Simulation summary

Formula	Symmetry	Functional	Total magnetic moment [μB per formula unit]
K2Si7As6	No. 12	r2SCAN+rVV10	0.00